Ti2AlO5 in Cmcm, #63 was studied in r2SCAN+U, where its Weiss temperature equals 389 K.

Co2NaKCl6 in C2/c, #15 was studied in r2SCAN+U+rVV10, where its Weiss temperature equals -28 K.

Zr2AgTeO8 in C2/m, #12 was studied in r²SCAN, where its Weiss temperature equals -142 K.

Li2Co3F8 in C2/m was studied in r2SCAN+U, where its Weiss temperature equals 36 K.